With rMS-RPBEl, we obtain for N_i⁰ in monoclinic InPt3 in C2/m (32-atom supercell) a DOS near E_F (about ±0.4 eV) of 0.593 states/eV per atom.
Calculations on Zn_i⁰ in tetragonal Ba2SrZn in P4/mmm (32-atom supercell) with r²SCAN yield a DOS near E_F (about ±0.4 eV) of 1.031 states/eV per atom.
Calculations on Cu_Mg (site 2 of 5) in hexagonal Mg15Sb in P-6m2 (substitution level 1/45) with HSE yield a DOS near E_F (about ±0.4 eV) of 0.330 states/eV per atom.
With GGA-PBEsol, we obtain for orthorhombic Cr3V in Immm a DOS near E_F (about ±0.4 eV) of 0.607 states/eV per atom and a highest Γ-point phonon frequency of the simulation cell of 344.2 cm^-1.
With HSE, we obtain for Ti_Hf (8-fold site) in hexagonal Ge3Hf5 in P63/mcm (doped with 5% titanium) a DOS near E_F (about ±0.4 eV) of 0.374 states/eV per atom.
With GGA-PBEsol, we obtain for Si_Au⁰ in cubic AuSiV6 in Pm-3 (32-atom supercell) a DOS near E_F (about ±0.4 eV) of 1.194 states/eV per atom, a total magnetization of the cell of 0.001 μ_B and a maximum atom-resolved spin moment of 0.000 μ_B.
Calculations on B2 MgSc in Pm-3m with HSE yield a DOS near E_F (about ±0.4 eV) of 0.774 states/eV per atom.
Calculations on TiCo3 in R-3m (on the lattice of WCo3) with GGA-PBEsol yield a DOS near E_F (about ±0.4 eV) of 1.300 states/eV per atom, a spin polarization around the Fermi energy of -44.22 % and a maximum atom-resolved spin moment of 1.027 μ_B.
With r²SCAN, we obtain for F_B in monoclinic tungsten monoboride (WB) in C2/c (substitution level 1/14) a DOS near E_F (about ±0.4 eV) of 0.371 states/eV per atom.
With vdW-DF-cx, we obtain for orthorhombic Ni3Pt3Ti4 in Amm2 ((1,1) superlattice) a DOS near E_F (about ±0.4 eV) of 0.749 states/eV per atom.
With r²SCAN, we obtain for hexagonal B8Ti3Y in P6/mmm a DOS near E_F (about ±0.4 eV) of 0.176 states/eV per atom, a G_VRH of 228.2 GPa, a Young's modulus (Voigt–Reuss–Hill average) of 513.2 GPa, an elastic constant C11 of 584.1 GPa, an elastic constant C12 of 48.29 GPa and an elastic constant C13 of 98.48 GPa.
With BEEF-vdW, we obtain for orthorhombic AsPS4Sc6 in Pmmm ((1,1) superlattice) a DOS near E_F (about ±0.4 eV) of 0.472 states/eV per atom.
With r2SCAN+rVV10, we obtain for cubic Fe4MnSc in F-43m a DOS near E_F (about ±0.4 eV) of 1.126 states/eV per atom, a spin polarization around the Fermi energy of -55.71 % and a maximum atom-resolved spin moment of 3.815 μ_B.
Calculations on cubic PbSnTi6 in Pm-3 ((1,1) superlattice) with r²SCAN yield a DOS near E_F (about ±0.4 eV) of 1.422 states/eV per atom.
With r²SCAN, we obtain for tetragonal Ag2Au5Zr in I4/mmm a DOS near E_F (about ±0.4 eV) of 0.361 states/eV per atom.
Calculations on Vac_C⁰ in hexagonal C2Ti3Zn in P63/mmc (48-atom supercell) with HSE yield a DOS near E_F (about ±0.4 eV) of 0.330 states/eV per atom.